First-principles data

| Formula | Space group | Case | Method | Remark | Result |
|---|---|---|---|---|---|
| AlAu4Mg2Sc | R-3m | - | r2SCAN meta-GGA | - | nearest neighbours (Au–Al) 2.72 Å; nearest neighbours (Mg–Au) 2.78 Å; nearest neighbours (Sc–Au) 2.88 Å |
| Ni2CrO5B ludwigite | - | - | r²SCAN+U | - | electron mass (along c) 3.1 m_e; electron mass (along a) 5.8 m_e; electron mass (along b) 12 m_e |
| DyCsS2 | R-3m | - | the Bethe-Salpeter equation (on r²SCAN's bands) | - | binding energy of the lowest singlet exciton by the Bethe-Salpeter equation 0.348 eV; height of the lowest singlet exciton above the lowest triplet 93.7 meV; best-polarised oscillator strength of the first bright exciton 0.6 per nm³; total oscillator strength of the first bright exciton 0.40 per nm³; separation of the lowest singlet from the first that isn't dark 0.000 meV; height of the first bright exciton above the lowest singlet 0.000 meV |
| BaAg2Cs3Br9 | P-3m1 | - | r²SCAN+rVV10 | - | reflectance (450 nm) 4 %; reflectance (550 nm) 3 %; reflectance (633 nm) 12 %; reflectance (650 nm) 12 % |
| TiY3Li3Te8 | R-3m | - | r²SCAN+rVV10 | - | formation energy -1.35 eV per atom |
| CdBaSbF | P4/nmm | - | r²SCAN+rVV10 | - | shear modulus 24 GPa; Young's modulus 60 GPa |
| WNbB | Cmcm | - | r2SCAN meta-GGA | - | field gradient Vzz (Nb) 2.19 ×10²¹ V/m²; field gradient's asymmetry (Nb) 0.11; quadrupole coupling size (Nb) 16.9 MHz; highest NQR line (Nb) 2.82 MHz; field gradient Vzz (W) 4.24 ×10²¹ V/m²; field gradient's asymmetry (W) 0.18 |
| CuNiF5 | P-1 | - | r²SCAN+U | - | gap slope with pressure -63.4 meV/GPa; calculated gap slope with log volume 2.63 eV; calculated least direct gap slope with log volume 2.63 eV; log moment slope with log volume 0.03; hydrostatic bulk modulus 41.4 GPa |
| MnUO4 | Cmmm | - | r²SCAN+U | - | calculated least direct gap 1.10 eV; calculated band gap with spin-orbit coupling 0.74 eV |
| YPt2Zn3 | Cmmm | - | MACE-MPA-0 (machine-learned potential) | - | highest zone-centre vibration of the computed cell 216.1 cm⁻¹ |
| Al3GaInSb5 | Imm2 | - | r2SCAN meta-GGA | - | volume 30.5 Å³ per atom |
| (110) ZrGd2O5 surface | Cmcm | 2 O termination above O | r2SCAN meta-GGA | - | outer atoms move out from slab middle (O) -0.03 Å |
| ordered Hf0.2Ti0.8O2 | P-421m | - | r²SCAN+U | - | shear modulus 116 GPa; Young's modulus 298 GPa |
| C8H12N2O2 | P21/c | - | r²SCAN+rVV10 | - | energy above hull 277 meV/atom; cohesive energy 4.52 eV/atom; density 1.45 g/cm³ |
| Cu4ScGd | P21/m | - | DFT (PBEsol) | - | volume 16.2 Å³ per atom |
| largely disordered ScY on amorphous ZrO2 with 2 O/nm² between them | - | - | r²SCAN with HSE06 band edges | a learned potential made the glass; doubtful | hole barrier 4.396 eV |
| Na2Si3O7·H2O | P21/c | O 1s core-level photoemission | HSE06 hybrid DFT | - | binding energy from the valence band top 528.16 eV |
| ScO | Pmmn | - | r2SCAN meta-GGA | - | shear modulus 59 GPa; Young's modulus 155 GPa |
| IrFe2Ba3O9 | P63mc | - | HSE06 hybrid DFT | - | calculated band gap 1.81 eV |
| Al5Y3 | Cmcm | - | r2SCAN meta-GGA | - | volume 22.1 Å³ per atom |
| Y2Mg9Sr | R-3m | neutral yttrium vacancy, 48-atom cell | HSE06 hybrid DFT | - | density of states within about 0.4 eV of the Fermi level 0.635 states/eV per atom |
| La4SiTeS2 | P2/m | - | r²SCAN+rVV10 | - | states at the Fermi level per eV per atom of its element (La 5d) 0.56; states at the Fermi level per eV per atom of its element (La 4f) 0.096; states at the Fermi level per eV per atom of its element (Si 3p) 0.16; states at the Fermi level per eV per atom of its element (Te 5s) 0.001; states at the Fermi level per eV per atom of its element (Te 5p) 0.064; states at the Fermi level per eV per atom of its element (S 3p) 0.050 |
| C7H12INO | P-1 | - | r²SCAN+rVV10 | - | energy above hull 152 meV/atom; cohesive energy 4.36 eV/atom; density 2.08 g/cm³; formation energy with spin-orbit coupling -0.217 eV/atom |
| RhCrSbO6 | P42nm | - | r²SCAN+U | - | energy above hull 24 meV/atom; density 6.46 g/cm³; formation energy with spin-orbit coupling -1.655 eV/atom |